[DFT-r2SCAN] ruarsite (RuAsS) (P21/c): energy above the convex hull = 0.0 meV atom⁻¹, E_coh per atom = 4.64 eV atom⁻¹, D_calc = 7.09 g/cm^3 [experimental value: density = 7.08 g/cm³ (ruarsite)]
[DFT-r2SCAN] EuAt2·2H2O (C2/c, no. 15): energy above the convex hull = 3 meV atom⁻¹, D_calc = 6.14 g/cm^3, E_form (SOC) = -1.198 eV atom⁻¹
[r2SCAN+rVV10] K4La3YTe8 (R-3m, no. 166): energy above the convex hull = 5 meV atom⁻¹, E_coh per atom = 4.27 eV atom⁻¹, D_calc = 4.65 g/cm^3, E_form (SOC) = -1.714 eV atom⁻¹
[DFT-r2SCAN] LiRa4Bi3O12 (Im-3m, no. 229): energy above the convex hull = 0.0 meV atom⁻¹, E_coh per atom = 4.36 eV atom⁻¹, D_calc = 8.99 g/cm^3, E_form (SOC) = -1.874 eV atom⁻¹